Simulation summary

## Pt₉Zr₂Sc [P4/mmm, #123]
DFT (r2SCAN) results
interband ε_2 at 0.5 eV: 9.3
interband ε_2 at 0.75 eV: 18
interband ε_2 at 1 eV: 13
interband ε_2 at 1.25 eV: 16
interband ε_2 at 1.5 eV: 23
interband ε_2 at 2 eV: 33

## Ca2AgAu [Amm2]
DFT (r2SCAN) results
interband ε_2 at 0.5 eV: 37
interband ε_2 at 0.75 eV: 41
interband ε_2 at 1 eV: 27
interband ε_2 at 1.25 eV: 17
interband ε_2 at 1.5 eV: 12
interband ε_2 at 2 eV: 11

## Au₂PdMg₈ [C2/m, #12]
DFT (r2SCAN) results
interband ε_2 at 3 eV: 6.7
interband ε_2 at 5 eV: 2.2

## Al₃Au₄Ca₂ [Cmce, #64]
DFT (r2SCAN) results
interband ε_2 at 0.5 eV: 112
interband ε_2 at 0.75 eV: 75
interband ε_2 at 1 eV: 49
interband ε_2 at 1.25 eV: 35
interband ε_2 at 1.5 eV: 27
interband ε_2 at 2 eV: 17

## Zn₂CuTi [F4̄3m, #216]
DFT (r2SCAN) results
interband ε_2 at 0.5 eV: 5.7
interband ε_2 at 0.75 eV: 14
interband ε_2 at 1 eV: 21
interband ε_2 at 1.25 eV: 23
interband ε_2 at 1.5 eV: 24
interband ε_2 at 2 eV: 13

## La4RhPTe2 [P2/m]
r2SCAN+rVV10 results
interband ε_2 at 0.5 eV: 27
interband ε_2 at 0.75 eV: 10
interband ε_2 at 1 eV: 4.6
interband ε_2 at 1.25 eV: 3.1
interband ε_2 at 1.5 eV: 2.7
interband ε_2 at 2 eV: 8.0

## CmAuAl4Ge2 [R-3m]
DFT (r2SCAN) results
interband ε_2 at 0.5 eV: 19
interband ε_2 at 0.75 eV: 15
interband ε_2 at 1 eV: 9.9
interband ε_2 at 1.25 eV: 14
interband ε_2 at 1.5 eV: 17
interband ε_2 at 2 eV: 19

## AgBa [Pm3̄m, #221]
DFT (r2SCAN) results
interband ε_2 at 3 eV: 9.1
interband ε_2 at 5 eV: 4.6

## TiTaSi2As2 [P4mm]
DFT (r2SCAN) results
interband ε_2 at 0.5 eV: 20
interband ε_2 at 0.75 eV: 17
interband ε_2 at 1 eV: 18
interband ε_2 at 1.25 eV: 17
interband ε_2 at 1.5 eV: 13
interband ε_2 at 2 eV: 17

## Ga₃Au₈ [Cmmm, #65]
DFT (r2SCAN) results
interband ε_2 at 3 eV: 5.8
interband ε_2 at 5 eV: 4.4

## Mn2Co2NiIrAl2 [P-4m2]
DFT (r2SCAN) results
interband ε_2 at 0.5 eV: 31
interband ε_2 at 0.75 eV: 26
interband ε_2 at 1 eV: 21
interband ε_2 at 1.25 eV: 18
interband ε_2 at 1.5 eV: 16
interband ε_2 at 2 eV: 19

## ReMgPb₂O₆ [Fm3̄m, #225]
DFT (r2SCAN) results
interband ε_2 at 3 eV: 3.7
interband ε_2 at 5 eV: 5.0

## HgK₆O₂ [P3̄1m, #162]
r2SCAN+rVV10 results
interband ε_2 at 3 eV: 1.4
interband ε_2 at 5 eV: 2.2

## Ga₂PtNi₃Sc₂ [P3m1, #156]
DFT (r2SCAN) results
interband ε_2 at 3 eV: 12
interband ε_2 at 5 eV: 7.5

## RuLaB₄ [Pbam, #55]
DFT (r2SCAN) results
interband ε_2 at 3 eV: 13
interband ε_2 at 5 eV: 10

## Fe₂MgB₄ [Immm, #71]
DFT (r2SCAN) results
interband ε_2 at 3 eV: 12
interband ε_2 at 5 eV: 8.3

## BiIrSb [P2₁/c, #14]
DFT (r2SCAN) results
interband ε_2 at 0.5 eV: 26
interband ε_2 at 0.75 eV: 27
interband ε_2 at 1 eV: 26
interband ε_2 at 1.25 eV: 24
interband ε_2 at 1.5 eV: 26
interband ε_2 at 2 eV: 21

## Nb3Ru [P4/mmm]
DFT (r2SCAN) results
interband ε_2 at 3 eV: 17
interband ε_2 at 5 eV: 15

## Ga₃Zn₄La₂Ge [P4̄m2, #115]
DFT (r2SCAN) results
interband ε_2 at 3 eV: 18
interband ε_2 at 5 eV: 7.4

## Ga₄Cu₄Hf₃ [Immm, #71]
DFT (r2SCAN) results
interband ε_2 at 0.5 eV: 46
interband ε_2 at 0.75 eV: 41
interband ε_2 at 1 eV: 32
interband ε_2 at 1.25 eV: 32
interband ε_2 at 1.5 eV: 24
interband ε_2 at 2 eV: 19

## Au₅Ag₄Cu [P4/mmm, #123]
DFT (r2SCAN) results
interband ε_2 at 0.5 eV: 25
interband ε_2 at 0.75 eV: 10
interband ε_2 at 1 eV: 9.8
interband ε_2 at 1.25 eV: 6.4
interband ε_2 at 1.5 eV: 2.9
interband ε_2 at 2 eV: 2.3

## Ru₂HfY [P4/mmm, #123]
DFT (r2SCAN) results
interband ε_2 at 3 eV: 12
interband ε_2 at 5 eV: 12

## Cu₂CaP₂ [P4/nmm, #129]
DFT (r2SCAN) results
interband ε_2 at 3 eV: 12
interband ε_2 at 5 eV: 9.0

## D023 ZnCu₃ [I4/mmm, #139]
DFT (r2SCAN) results
interband ε_2 at 0.5 eV: 161
interband ε_2 at 0.75 eV: 44
interband ε_2 at 1 eV: 12
interband ε_2 at 1.25 eV: 5.4
interband ε_2 at 1.5 eV: 3.0
interband ε_2 at 2 eV: 2.5

## ordered AuGa₀.₅Al₁.₅ [P4̄m2, #115]
DFT (r2SCAN) results
interband ε_2 at 3 eV: 20
interband ε_2 at 5 eV: 6.8

## AgCu₃Pd₄ [P4/mmm, #123]
DFT (r2SCAN) results
interband ε_2 at 0.5 eV: 27
interband ε_2 at 0.75 eV: 24
interband ε_2 at 1 eV: 28
interband ε_2 at 1.25 eV: 26
interband ε_2 at 1.5 eV: 23
interband ε_2 at 2 eV: 17

## Al₄PtIrCa₂ [Amm2, #38]
DFT (r2SCAN) results
interband ε_2 at 3 eV: 9.5
interband ε_2 at 5 eV: 5.0

## Ru₂Zr₃Sc₂ [C2/m, #12]
DFT (r2SCAN) results
interband ε_2 at 0.5 eV: 78
interband ε_2 at 0.75 eV: 48
interband ε_2 at 1 eV: 39
interband ε_2 at 1.25 eV: 33
interband ε_2 at 1.5 eV: 27
interband ε_2 at 2 eV: 19

## V₃B₄ [Immm, #71]
DFT (r2SCAN) results
interband ε_2 at 0.5 eV: 38
interband ε_2 at 0.75 eV: 29
interband ε_2 at 1 eV: 33
interband ε_2 at 1.25 eV: 27
interband ε_2 at 1.5 eV: 24
interband ε_2 at 2 eV: 24

## IrLi [P6̄m2, #187]
DFT (r2SCAN) results
interband ε_2 at 0.5 eV: 0.65
interband ε_2 at 0.75 eV: 2.9
interband ε_2 at 1 eV: 4.1
interband ε_2 at 1.25 eV: 4.6
interband ε_2 at 1.5 eV: 5.0
interband ε_2 at 2 eV: 11

## Sr3Ca2Pd2 [C2/m]
DFT (r2SCAN) results
interband ε_2 at 3 eV: 4.5
interband ε_2 at 5 eV: 2.9

## Ti₅SiSb₃ [P6₃/mcm, #193]
DFT (r2SCAN) results
interband ε_2 at 3 eV: 13
interband ε_2 at 5 eV: 11